With r²SCAN+D4, we obtain for Cu5Al (P-62m) a cell volume V (Z = 1) of 70.12 Å³.